Calculated properties

Formula  Symmetry  Method  Remark  Result
MoReS4  P-6m2  LDA  -  volume of the unit cell (6 atoms) 99.09 Å³; volume per atom 16.52 Å³
In₂AuBaSi  I4mm  MS-PBEl  -  unit-cell volume 252.0 Å³; number of atoms in the cell 10
alpha-Sn₂Pd  -  rVV10  -  cell volume V (Z = 16) 1115 Å³
AlFeNaH₆  P312  HSE06  -  unit cell volume 80.67 Å³; number of atoms in the cell 9
Pt6Li6Zn2SnGe  Fmm2  PET-OMat-S (machine-learned potential)  -  unit cell volume (64 atoms) 951.0 Å³
tetragonal KN3  I4/mcm  r2SCANh  -  cell volume (Z = 4) 260.3 Å³; volume per atom 16.27 Å³
Pb2SbI  P4/mmm  PBE  -  conventional cell volume 145.0 Å³; number of formula units Z 1
In₂ZnGeN₄  P4̄2m  r2SCAN+rVV10  -  unit cell volume (8 atoms) 105.9 Å³
aluminum antimonide  -  optB88-vdW  -  unit-cell volume 241.7 Å³; number of atoms in the cell 8
PICl₆  P4̄2₁m  HSE06+D3  -  cell volume (Z = 2) 528.3 Å³
Cu₂SeTe  P6̄m2  LDA  -  unit-cell volume 72.34 Å³; number of formula units Z 1
Y2Sc2Ag7Hg  P1  PBEsol  -  cell volume V (12 atoms) 234.6 Å³
Ga₃In₂AlAs₆  P31m  CHGNet 0.3.0+D3(BJ) (machine-learned potential)  -  volume of the unit cell 294.3 Å³; number of formula units Z 1; volume per atom 24.52 Å³
siderite (iron carbonate)  R3̄c  r2SCAN+D3  D3 may have made this false  volume of the unit cell (hexagonal axes) 286.5 Å³; number of formula units Z 6
MoRb₄SeS₃  R3m  PET-OMat-S (machine-learned potential)  -  unit cell volume (hexagonal axes) 956.0 Å³; number of formula units Z 3
Li4CoZnIn2  R3m  WC  -  unit cell volume (hexagonal axes, 24 atoms) 367.7 Å³; volume per atom 15.32 Å³